DFT results

Q: What does r2SCAN give for Sc6GeSb2Se3 (C2/m)?
A: The energy above hull is 33 meV/atom, the cohesive energy is 4.85 eV/atom, the states at Fermi level is 0.35 per eV per atom, the unenhanced Sommerfeld coefficient is 9.8 mJ/(mol K²), the density is 5.11 g/cm³ and the formation energy with spin-orbit coupling is -1.453 eV/atom.

Task: estimate the r2SCAN result for MgZn6Al2 (Immm).
Answer: energy above hull 73 meV/atom, cohesive energy 1.96 eV/atom, states at Fermi level 0.28 per eV per atom, unenhanced Sommerfeld coefficient 5.85 mJ/(mol K²) and density 5.50 g/cm³

Q: What does r2SCAN give for tetragonal CaPd4Zn8 (I4/mmm, No. 139)?
A: The energy above hull is 43 meV/atom, the cohesive energy is 2.78 eV/atom, the states at Fermi level is 0.39 per eV per atom, the unenhanced Sommerfeld coefficient is 11.8 mJ/(mol K²) and the density is 7.99 g/cm³.

Q: What does r2SCAN give for rhombohedral SrPtCu2 (R3m, No. 160)?
A: The energy above hull is 65 meV/atom, the cohesive energy is 4.20 eV/atom, the states at Fermi level is 0.37 per eV per atom, the unenhanced Sommerfeld coefficient is 3.48 mJ/(mol K²), the density is 8.21 g/cm³ and the formation energy with spin-orbit coupling is -0.369 eV/atom.

Task: estimate the r2SCAN result for hexagonal NaInSn (P63mc, No. 186).
Answer: energy above hull 0.0 meV/atom, cohesive energy 2.53 eV/atom, states at Fermi level 0.07 per eV per atom, unenhanced Sommerfeld coefficient 0.51 mJ/(mol K²), density 5.29 g/cm³ and formation energy with spin-orbit coupling -0.291 eV/atom

Task: estimate the r2SCAN result for tetragonal Ta6VFe (I4/mmm, No. 139).
Answer: energy above hull 74 meV/atom, cohesive energy 7.12 eV/atom, states at Fermi level 0.83 per eV per atom, unenhanced Sommerfeld coefficient 15.76 mJ/(mol K²), density 14.92 g/cm³ and formation energy with spin-orbit coupling 0.008 eV/atom

Q: What does r2SCAN give for tetragonal ordered Mn3Ge0.5Si0.5 (P4/mmm, No. 123)?
A: The energy above hull is 0.0 meV/atom, the cohesive energy is 3.71 eV/atom, the states at Fermi level is 0.43 per eV per atom, the unenhanced Sommerfeld coefficient is 4.08 mJ/(mol K²) and the density is 7.19 g/cm³.

Task: estimate the r²SCAN+rVV10 result for La6Sb5Se (C2/m).
Answer: energy above hull 0.0 meV/atom, cohesive energy 5.16 eV/atom, states at Fermi level 0.23 per eV per atom, unenhanced Sommerfeld coefficient 6.6 mJ/(mol K²), density 6.25 g/cm³ and formation energy with spin-orbit coupling -1.664 eV/atom